{"compound": "P-3m1 Cs2PtC2(10-10) on Fm-3m CeO2(110)", "method": "r2SCAN+rVV10", "work of separation per unit area [J/m2]": 0.569, "shortest film–substrate distance [angstrom]": 2.79, "interface dipole barrier [eV]": -1.37}
{"compound": "hexagonal In₃Co₃Pd₂", "space_group": "P6̄2m", "system": "at the lattice parameters of Pd₂Au₃In₃", "method": "r2SCAN meta-GGA", "remark": "doubtful", "DOS near EF (about ±0.2 eV) [states/eV per atom]": 0.538}
{"compound": "monoclinic VNi₂Te₂Se", "space_group": "P2₁/m", "method": "r2SCAN+rVV10", "out-of-plane distance between a layer's outermost nuclei [angstrom]": 3.88, "interlayer spacing in the crystal [angstrom]": 6.78, "min. interlayer contact length [angstrom]": 3.70}
{"compound": "trigonal MnTl₂TeO₆", "space_group": "P3̄1c", "method": "HSE06 hybrid DFT", "calculated minimum direct band gap [eV]": 2.02, "calculated Eg (with SOC) [eV]": 1.57}
{"compound": "La6InSb", "space_group": "P4/mmm", "system": "121Sb Mössbauer spectrum", "method": "r2SCAN meta-GGA", "δ(Sb) relative to InSb [mm/s]": 1.47, "Sb quadrupole coupling constant [mm/s]": 0.67, "antimony electric field gradient (Vzz) [×10²¹ V/m²]": -1.53, "EFG asymmetry parameter η at the Sb site": 0.00}
{"compound": "hexagonal Mo₃Zn₂O₈", "space_group": "P6₃mc", "method": "r2SCAN meta-GGA", "one-dimensional root-mean-square displacement of oxygen at 0 K [pm]": 5.1, "one-dimensional root-mean-square displacement of oxygen at 300 K [pm]": 7.0, "one-dimensional root-mean-square displacement of zinc at 0 K [pm]": 4.0, "one-dimensional root-mean-square displacement of zinc at 300 K [pm]": 7.2, "one-dimensional root-mean-square displacement of molybdenum at 0 K [pm]": 3.0, "one-dimensional root-mean-square displacement of molybdenum at 300 K [pm]": 5.4}
{"compound": "orthorhombic C₆H₆AgClO₄", "space_group": "Cmcm", "method": "r2SCAN+rVV10", "electron effective mass along c [m_e]": 0.46, "electron effective mass along a [m_e]": 1.5, "effective electron mass in the b direction [m_e]": 2.0}
{"compound": "CdS2O7", "space_group": "P21/c", "method": "r2SCAN meta-GGA", "average phonon frequency of the Cd atoms [cm-1]": 118, "average phonon frequency of the S atoms [cm-1]": 673, "average phonon frequency of the O atoms [cm-1]": 513}
{"compound": "hexagonal Fe₂Gd₂I", "space_group": "P6₃/mmc", "method": "r2SCAN meta-GGA", "logarithmic derivative of the magnetic moment with respect to volume": 0.48}
{"compound": "tetragonal Sn₃GaPt₄La₂", "space_group": "P4̄m2", "method": "r2SCAN meta-GGA", "La 5d electron count per atom (filled states)": 2.1, "occupied La 5d band center relative to the Fermi level [eV]": -2.45, "La 4f electron count per atom (filled states)": 0.2, "occupied La 4f band center relative to the Fermi level [eV]": -1.92, "Pt 5d electron count per atom (filled states)": 9.0, "occupied Pt 5d band center relative to the Fermi level [eV]": -3.50}
{"compound": "BaSrSn", "space_group": "Pnma", "method": "HSE06 with spin–orbit coupling", "ratio of c-axis electrical conductivity to relaxation time at 300 K without doping [×10¹⁸ per Ω m s]": 0.0022, "ratio of c-axis electrical conductivity to relaxation time at 600 K without doping [×10¹⁸ per Ω m s]": 0.17, "ratio of c-axis electrical conductivity to relaxation time at 900 K without doping [×10¹⁸ per Ω m s]": 0.90}
{"compound": "monoclinic Te₂O₂SeS", "space_group": "Pm", "system": "under biaxial strain of +2% in the (001) plane, other dimensions fixed", "method": "HSE06+D3", "calculated minimum direct band gap [eV]": 2.313, "median optical excitation energy [eV]": 5.187}
{"compound": "NiIr2", "space_group": "Pnma", "method": "HSE06 hybrid DFT", "formation energy [eV/atom]": 0.07}
{"compound": "monoclinic ScFe₃O₆", "space_group": "C2/c", "method": "r2SCAN+U", "formation energy [eV/atom]": -2.20}
{"compound": "C2/c Ta2O5(110) on Fm-3m NaCl(100)", "method": "r2SCAN+rVV10 with HSE06 band edges", "valence band step from NaCl to Ta₂O₅ [eV]": 0.974, "conduction band step from NaCl to Ta₂O₅ [eV]": -1.03}
{"compound": "rhombohedral Zr₃HgRb₂O₈", "space_group": "R3m", "method": "r2SCAN meta-GGA", "electron band mass [m_e]": 0.59}